Calculated properties

Compound  Symmetry  System  Method  Remark  Result
GaGeTe  R-3m  Se on Te's site, in the growth that favours it most  r²SCAN+rVV10 with HSE06 band edges  -  energy of defect formation with the Fermi level at the gap centre 0.04 eV
Ca2Si5N8  Cc  -  r²SCAN  -  Δa/a (%) per 1% ΔV/V 0.28; percentage b-axis strain at 1% volumetric strain 0.30; axial strain ε_c (%) at a volume strain of 1% 0.37
Ba2AlCrTe5  Cmc2_1  -  HSE  -  calculated smallest direct gap 1.12 eV; calculated fundamental gap including spin–orbit effects 0.57 eV
BaIn2Se4  I422  -  HSE  -  crystal density 5.071 g/cm3; average distance from each atom to its closest neighbor 2.726 angstrom; lattice parameter a 8.146 angstrom; unit-cell edge length c 6.740 angstrom; mean bond length at the Se site for 2-fold coordination 2.604 angstrom
K2Zr(BO3)2  R-3m  -  r²SCAN shifted to the HSE06 gap  -  refractive index for 589 nm light polarised normal to the c axis 1.77; refractive index at 589 nm for light polarized along c 1.68
TiPt6Pd  P4/mmm  at 15 GPa  HISS  without LO-TO splitting  ω_max(Γ) 236 cm-1
W2Mo2Mn  R-3m  -  r²SCAN  -  net magnetization 0.00 μB/atom
Cs4Al2O4(O2)  P-1  -  r²SCAN  -  crystal density 4.36 g/cm3; energy relative to the most stable decomposition products 50 meV atom⁻¹; cohesive energy (E_coh) 4.43 eV per atom